{"formula": "orthorhombic As2Si", "sg": "Pbam, No. 55", "case": "p-type carriers", "xc": "HSE06+SOC", "highest power factor over relaxation time (with a coefficient of at least 100 microvolt per K, 300 K) [×10¹⁰ W/(m K² s)]": 4.3}